Simulation summary

[r2SCAN] La2AgZn3Ga4 (P-4m2): imaginary part of the interband dielectric function at 3 eV = 14, imaginary part of the interband dielectric function at 5 eV = 8.0
[r2SCAN] anatase TiO₂ (I4₁/amd, no. 141), +3% shear deformation between [100] and [001]: E_strained − E_unstrained = 1.622 meV per atom, shear stress = 1.523 GPa
[r2SCAN] Sc6NiBi2 (P-62m): average net Bader charge per Sc atom = 1.26 e, average net Bader charge per Ni atom = -3.27 e, average net Bader charge per Bi atom = -2.13 e
[r2SCAN] ScRuPdAl (Pmmm, no. 47): free-carrier plasma frequency = 2.88 eV, root mean square (RMS) electron velocity on the Fermi surface = 5.10 ×10⁵ m/s, ρ_0λ product = 32.3 ×10⁻¹⁶ Ω m², smallest intraband plasma frequency = 2.66 eV, largest intraband plasma frequency = 3.11 eV, figure of merit ρλ along the optimal transport axis = 28.5 ×10⁻¹⁶ Ω m²
[r2SCAN] HoRh₃C (Pm3̄m, no. 221): average volume of holmium atoms by Bader partitioning = 13.9 Å^3, average volume of rhodium atoms by Bader partitioning = 16.4 Å^3, average volume of carbon atoms by Bader partitioning = 7.6 Å^3
[r2SCAN] Sr2Cu5Al5 (Cmmm): rms Fermi velocity = 6.33 10⁵ m/s, ω_p,a = 4.76 eV, ħω_p,b = 4.39 eV, plasma frequency ω_p along c = 5.27 eV
[HSE06] alpha-Fe2O3 (R-3c), +1.12% shear strain between [11-20] and [0001]: max. atomic spin moment m_s = 4.264 Bohr magnetons [lab value: unstrained Fe2O3 (α, corundum, R-3c): ordered moment = 5 μB (for Fe)]
[Boltzmann equation in r2SCAN] ordered AlSb₀.₁₂₅As₀.₈₇₅ (F4̄3m, no. 216), temperature: 300, grain: 2: κ_l,avg (300 K, phonon BTE, r2SCAN) = 57.08 W m-1 K-1, worst-direction phonon thermal conductivity k_ph at 300 K (Boltzmann transport, r2SCAN) = 57.08 W m-1 K-1, κ_L anisotropy (max/min) at 300 K from the r²SCAN phonon BTE = 1.00, mean relative phonon linewidth at 300 K (BTE, r2SCAN) = 0.30 %